r2SCAN+rVV10 predicts that InSb2Se (P-1, triclinic) has a cell volume (8 atoms) of 262.6 Å³.
DFT (PBEsol) gives Hf2GeSiTe8 (Pmmm) a unit cell volume of 369.2 Å³, a number of atoms in the cell of 12 and a volume per atom of 30.77 Å³.
r2SCAN+rVV10 predicts that NaUCl6 (R3, rhombohedral) has a cell volume (hexagonal axes, Z = 3) of 694.1 Å³.
r2SCAN meta-GGA gives Y3Co3Al4 (Pnma, orthorhombic) a unit cell volume of 718.4 Å³ and a number of atoms in the cell of 40.
r2SCAN meta-GGA predicts that CuMn2Te6 (Pbca, orthorhombic) has a unit-cell volume (Z = 4) of 957.2 Å³ and a volume per atom of 26.59 Å³.
DFT (PBEsol) predicts that CoNiSi4 (P4/nmm, tetragonal) has a cell volume of 152.0 Å³, a number of atoms in the cell of 12 and a volume per atom of 12.66 Å³.
r2SCAN meta-GGA gives PbTi(PO4)2 (C2/c, monoclinic) a unit cell volume (Z = 4) of 640.8 Å³.
HSEsol predicts that CaIn4I6 (P4/mnc, tetragonal) has a unit cell volume (Z = 2) of 804.1 Å³.
MACE-MPA-0 (machine-learned potential) gives rhombohedral Bi (R-3m) a volume of the conventional unit cell (hexagonal axes, 6 atoms) of 221.8 Å³.
r2SCAN meta-GGA gives IrSi2 (Fm-3m, cubic) a volume of the conventional unit cell (12 atoms) of 183.0 Å³.
BEEF-vdW gives ZrMoS4 (Pmmn, orthorhombic) a unit cell volume (12 atoms) of 259.9 Å³.
DFT (PBEsol) predicts that Zr3Ir2AuAl3 (P-62m, hexagonal) has a unit cell volume of 156.5 Å³ and a number of formula units Z of 1.
vdW-DF2 gives A15 V3Ge (Pm-3n, cubic) a cell volume of 114.1 Å³, a number of atoms in the cell of 8 and a volume per atom of 14.26 Å³.
TPSS predicts that CdPbF6 (R-3, rhombohedral) has a volume of the unit cell (hexagonal axes) of 300.3 Å³ and a number of atoms in the cell of 24.
r2SCAN meta-GGA gives Hf2Co2Ga (P4/mbm, tetragonal) a unit cell volume (Z = 2) of 158.3 Å³ and a volume per atom of 15.83 Å³.
DFT (PBEsol) predicts that HgCdSeTe (I-4m2) has a conventional cell volume of 1006 Å³ and a number of atoms in the cell of 32.